First-principles data

We ran r2SCAN on Ni2Cu3Zn (P4mm, no. 99) (remark: the magnetic order is undecided) and found that its total spin moment is 0.00 μB/formula unit.
We ran r2SCAN on Hf2(CN2)N2 (P-3m1, no. 164) and found that its total spin moment is 0.00 μB/formula unit.
When Ta2Nb5Fe (Pbam, no. 55) is calculated with r2SCAN, the total spin moment is 0.00 μB/formula unit.
We ran r2SCAN on Na2Ba4Ca3MgB6N12 (Cm, no. 8) and found that its total spin moment is 0.00 μB/formula unit.